First-principles data

[DFT-r2SCAN] TiNbP [#62]: quadrupole coupling size (Nb) = 28.6 MHz, highest NQR line (Nb) = 4.73 MHz, field gradient Vzz (P) = 3.06 ×10²¹ V/m², field gradient's asymmetry (P) = 0.41
[r2SCAN+U] BiNi2ScO6 [R3]: quadrupole coupling size (Sc) = 9.34 MHz, highest NQR line (Sc) = 2.00 MHz
[DFT-r2SCAN] MoMn4Al [#216]: quadrupole coupling size (Mn) = 20.9 MHz, highest NQR line (Mn) = 6.00 MHz, field gradient Vzz (Al) = -0.33 ×10²¹ V/m², field gradient's asymmetry (Al) = 0.86, quadrupole coupling size (Al) = 1.17 MHz, highest NQR line (Al) = 0.318 MHz
[DFT-r2SCAN] BiTh2N2 [#139]: quadrupole coupling size (Th) = 1766 MHz, highest NQR line (Th) = 530 MHz, field gradient Vzz (N) = 0.51 ×10²¹ V/m², field gradient's asymmetry (N) = 0.00, quadrupole coupling size (N) = 0.253 MHz, highest NQR line (N) = 0.190 MHz
[DFT-r2SCAN] Bi2Cu2ZrO4S2 [#139]: quadrupole coupling size (Cu) = 4.71 MHz, highest NQR line (Cu) = 2.36 MHz, field gradient Vzz (Zr) = 1.68 ×10²¹ V/m², field gradient's asymmetry (Zr) = 0.00, quadrupole coupling size (Zr) = 7.14 MHz, highest NQR line (Zr) = 2.14 MHz
[DFT-r2SCAN] Ag6InSb [#25]: quadrupole coupling size (Sb) = 71.1 MHz, highest NQR line (Sb) = 21.3 MHz
[DFT-r2SCAN] LaRuZn4 [Pmma]: quadrupole coupling size (Ru) = 139 MHz, highest NQR line (Ru) = 39.1 MHz
[DFT-r2SCAN] Cu2MgO4 [#88]: quadrupole coupling size (Mg) = 4.15 MHz, highest NQR line (Mg) = 1.25 MHz, field gradient Vzz (O) = -11.8 ×10²¹ V/m², field gradient's asymmetry (O) = 0.60, quadrupole coupling size (O) = 7.31 MHz, highest NQR line (O) = 2.07 MHz
[r2SCAN+U] NiMnTaO6 [#102]: quadrupole coupling size (Mn) = 15.2 MHz, highest NQR line (Mn) = 4.13 MHz, field gradient Vzz (Ta) = -20.2 ×10²¹ V/m², field gradient's asymmetry (Ta) = 0.02, quadrupole coupling size (Ta) = 1550 MHz, highest NQR line (Ta) = 332 MHz
[r2SCAN+U] Na4LiCoF8 [#65]: quadrupole coupling size (Li) = 0.234 MHz, highest NQR line (Li) = 0.121 MHz, field gradient Vzz (Co) = 21.4 ×10²¹ V/m², field gradient's asymmetry (Co) = 0.18, quadrupole coupling size (Co) = 217 MHz, highest NQR line (Co) = 46.4 MHz
[DFT-r2SCAN] Zr2NiN [#63]: quadrupole coupling size (N) = 0.620 MHz, highest NQR line (N) = 0.554 MHz
[DFT-r2SCAN] Nb2IrPd [P4/mmm]: quadrupole coupling size (Pd) = 16.2 MHz, highest NQR line (Pd) = 4.85 MHz
[DFT-r2SCAN] ZrPtGa [#190]: quadrupole coupling size (Ga) = 13.1 MHz, highest NQR line (Ga) = 7.38 MHz
[DFT-r2SCAN] RbKReH9 [#62]: quadrupole coupling size (K) = 0.489 MHz, highest NQR line (K) = 0.244 MHz, field gradient Vzz (Re) = -3.05 ×10²¹ V/m², field gradient's asymmetry (Re) = 0.41, quadrupole coupling size (Re) = 143 MHz, highest NQR line (Re) = 41.6 MHz
[DFT-r2SCAN] ScZr4N [#15]: quadrupole coupling size (N) = 0.282 MHz, highest NQR line (N) = 0.244 MHz
[r2SCAN+rVV10] BaSrPt2As2 [P-3m1]: quadrupole coupling size (Sr) = 18.6 MHz, highest NQR line (Sr) = 3.11 MHz, field gradient Vzz (As) = -10.8 ×10²¹ V/m², field gradient's asymmetry (As) = 0.00, quadrupole coupling size (As) = 81.5 MHz, highest NQR line (As) = 40.8 MHz